r2SCAN+rVV10 gives AlC₃NH₈Cl₂ (P1̄) an electric field gradient V_zz at N of -6.33 ×10²¹ V/m², an EFG asymmetry parameter η at the N site of 0.84, an unsigned quadrupole coupling constant (QCC) of N of 3.13 MHz, a highest pure quadrupole resonance frequency of nitrogen of 3.00 MHz, an electric field gradient V_zz at Al of -0.89 ×10²¹ V/m² and an EFG asymmetry parameter η at the Al site of 0.70. the study of adsorption in HSE06+D4 (starting from r2SCAN+rVV10's structures) gives AuCsTe₂Se(001) (C2/c) (remark: at this coverage) an adsorption energy ΔE_H calculated with HSE06+D4 of 0.56 eV. r2SCAN+rVV10 with HSE06 band edges gives the cubic Nb₃Sn(110)/cubic InAs(110) interface (remark: this method failed a lab check: a barrier's change between two metals on one substrate) an n-type barrier height of -0.06 eV and a p-type barrier height of 0.35 eV. r2SCAN+rVV10 gives ZrNaBr₄ (P2/m) a NN Zr–Br separation of 2.65 Å and a NN Na–Br separation of 2.88 Å.